With r2SCAN+U, we obtain for CrGeVO$_{6}$ (space group P4$_{2}$nm, #102) an isochoric heat capacity (50 K) of 10.8 J/(mol K), an isochoric heat capacity (100 K) of 45.0 J/(mol K), an isochoric heat capacity (200 K) of 116.1 J/(mol K), an isochoric heat capacity (298 K) of 158.4 J/(mol K), an isochoric heat capacity (600 K) of 203.4 J/(mol K) and an isochoric heat capacity (1000 K) of 216.9 J/(mol K).

With DFT (r2SCAN), we obtain for Rh$_{2}$BiSb (space group P$\bar{6}$m2, #187) an energy above hull of 21 meV/atom, a cohesive energy of 4.27 eV/atom, a states at Fermi level of 0.52 per eV per atom, an unenhanced Sommerfeld coefficient of 4.84 mJ/(mol K²), a density of 11.09 g/cm³ and a formation energy with spin-orbit coupling of -0.305 eV/atom.

With DFT (r2SCAN), we obtain for La$_{2}$Pd$_{3}$PtSn$_{4}$ (space group P$\bar{4}$m2, #115) an energy above hull of 20 meV/atom, a cohesive energy of 4.77 eV/atom, a states at Fermi level of 0.54 per eV per atom, an unenhanced Sommerfeld coefficient of 12.7 mJ/(mol K²), a density of 9.25 g/cm³ and a formation energy with spin-orbit coupling of -0.876 eV/atom.

Calculations on 66SnO$_{2}$-29ZnO-5SiO$_{2}$ glass (mol%) with r2SCAN+rVV10 (remark: a learned potential made the glass) yield a vibrational entropy at 300 K of 2.43 k_B per atom and a zero-point energy of 68.2 meV/atom.